DFT results

Q: What does r2SCAN give for Al4 Au3 La2 Si1 (#115)?
A: The average Bader volume of La is 22.3 Å³, the average Bader volume of Au is 33.0 Å³, the average Bader volume of Al is 9.0 Å³ and the average Bader volume of Si is 25.4 Å³.

Task: estimate the r²SCAN+rVV10 result for C10H10O6 (C2/c).
Answer: average Bader volume of C 8.1 Å³, average Bader volume of H 4.9 Å³ and average Bader volume of O 15.7 Å³

Task: estimate the r2SCAN result for Ir1 Si1 Sr1 (#64).
Answer: average Bader volume of Sr 20.4 Å³, average Bader volume of Ir 35.4 Å³ and average Bader volume of Si 17.0 Å³

Q: What does r2SCAN give for Au4 Sc2 Zn2 Zr1 (#38)?
A: The average Bader volume of Sc is 11.1 Å³, the average Bader volume of Zr is 14.2 Å³, the average Bader volume of Au is 24.6 Å³ and the average Bader volume of Zn is 15.4 Å³.

Q: What does r2SCAN give for Al2 Sc3 Zr1 (#123)?
A: The average Bader volume of Sc is 13.3 Å³, the average Bader volume of Zr is 30.5 Å³ and the average Bader volume of Al is 27.3 Å³.

Task: estimate the r2SCAN result for Ag1 Au4 Zn7 (#2).
Answer: average Bader volume of Ag 18.8 Å³, average Bader volume of Au 21.1 Å³ and average Bader volume of Zn 13.1 Å³

Q: What does r²SCAN+rVV10 give for AgPuSe2 (P-421m)?
A: The average Bader volume of Ag is 21.8 Å³, the average Bader volume of Pu is 20.9 Å³ and the average Bader volume of Se is 29.5 Å³.

Task: estimate the r²SCAN+rVV10 result for Nb2 O7 Tl4 (#164).
Answer: average Bader volume of Tl 29.9 Å³, average Bader volume of Nb 11.8 Å³ and average Bader volume of O 16.2 Å³

Q: What does r2SCAN give for Rh1 Ta2 Ti8 (#12)?
A: The average Bader volume of Ti is 13.4 Å³, the average Bader volume of Ta is 25.6 Å³ and the average Bader volume of Rh is 27.4 Å³.

Task: estimate the r2SCAN result for Co2 Fe8 Si1 (#12).
Answer: average Bader volume of Fe 11.2 Å³, average Bader volume of Co 11.7 Å³ and average Bader volume of Si 13.3 Å³

Q: What does r2SCAN give for Mn4Pd5Au (C2/m)?
A: The average Bader volume of Mn is 11.3 Å³, the average Bader volume of Pd is 17.2 Å³ and the average Bader volume of Au is 19.4 Å³.

Task: estimate the r²SCAN+rVV10 result for S5 Sb1 Y5 (#12).
Answer: average Bader volume of Y 15.3 Å³, average Bader volume of Sb 36.6 Å³ and average Bader volume of S 31.3 Å³